{"formula": "B2MnO6Sr2", "sg": "R-3m", "xc": "r2SCAN+U shifted to the HSE06 gap", "long-wavelength refractive index": 1.77, "high-frequency dielectric constant ε∞": 3.12, "refractive index n (λ = 589 nm)": 1.79, "optical anisotropy Δn in the long-wavelength limit": 0.067, "Δn(589 nm)": 0.071, "Abbe's number": 52}
{"formula": "B2Nb2Ru5V", "sg": "P4/mbm", "xc": "DFT (r2SCAN)", "reflectivity (450 nm) [%]": 62, "reflectivity (550 nm) [%]": 61, "reflectivity (633 nm) [%]": 58, "reflectivity (650 nm) [%]": 57}
{"formula": "Ag5BiSe4", "sg": "Immm", "xc": "HSE06 + SOC", "Seebeck coefficient S (undoped, DOS scattering, 300 K) [μV/K]": -353, "Seebeck coefficient S (undoped, DOS scattering, 600 K) [μV/K]": -228, "Seebeck coefficient S (undoped, DOS scattering, 900 K) [μV/K]": -148}
{"formula": "PdPtSrZn", "sg": "R3m", "xc": "DFT (r2SCAN)", "wavenumber of the lowest-lying optical phonon at the Brillouin zone centre (negative if imaginary) [cm-1]": 74.72}
{"formula": "La12Ni6Si", "sg": "Im-3", "xc": "DFT (r2SCAN)", "mean Bader basin volume V_Bader of La [Å³]": 28.2, "mean Bader basin volume V_Bader of Ni [Å³]": 22.5, "mean Bader basin volume V_Bader of Si [Å³]": 41.4}
{"formula": "Ga2LaZn4", "sg": "Cmmm", "xc": "DFT (r2SCAN)", "heat of formation [eV per atom]": -0.38}
{"formula": "BaCaSi", "sg": "P4/nmm", "xc": "DFT (r2SCAN)", "in-plane (ab) electron effective mass [m₀]": 0.12, "effective mass of electrons along the crystallographic c axis [m₀]": 1.4}
{"formula": "AuMn2Pd2", "sg": "C2/m", "xc": "DFT (r2SCAN)", "heat of formation [eV per atom]": -0.42}
{"formula": "MnO3Zn2", "sg": "Cmc21", "xc": "hybrid DFT (HSE06)", "calculated band-gap energy [eV]": 1.98}
{"formula": "Ba2GeInSe5", "sg": "Cmc21", "xc": "hybrid DFT (HSE06)", "calculated band-gap energy [eV]": 0.00}
{"formula": "K2Al(SO4)F3", "sg": "Pbcn", "xc": "DFT (r2SCAN)", "nearest-neighbour S–O distance [Å]": 1.46, "nearest-neighbour Al–F distance [Å]": 1.76, "nearest-neighbour K–O distance [Å]": 2.67}
{"formula": "Pa3UO8", "sg": "R-3m", "xc": "DFT (r2SCAN)", "remark": "One compound that might be among its lowest competing phases, Pa2U3O10 (structure by analogy, space group C2/m, with 15 atoms in its primitive cell), went uncalculated, so the energy above the hull may be too low", "energy above the ground-state hull [meV atom⁻¹]": 3}
{"formula": "Br5Cs2Ni", "sg": "I4mm", "xc": "DFT (r2SCAN)", "mh* (harmonic average over directions) [m₀]": 1.361, "Hill-averaged shear modulus GH [GPa]": 5.45, "E_VRH [GPa]": 14.02, "elastic stiffness constant C11 [GPa]": 16.51, "elastic stiffness constant C12 [GPa]": 6.54, "elastic stiffness constant C13 [GPa]": 8.96}
{"formula": "MgAl2O4", "sg": "P3m1", "xc": "DFT (r2SCAN)", "1D u_rms(Mg) at 298 K [Å]": 0.063, "1D u_rms(Al) at 298 K [Å]": 0.057, "1D u_rms(O) at 298 K [Å]": 0.062}
{"formula": "Ga2MgN4Si", "sg": "Pmn21", "xc": "DFT (r2SCAN)", "ρ [g/cc]": 4.69, "E_compound − E_competing phases [meV atom⁻¹]": 6, "cohesive energy Ec [eV per atom]": 4.91}
{"formula": "I4Nb", "sg": "Cmc21", "xc": "hybrid DFT (HSE06)", "calculated band-gap energy [eV]": 1.01}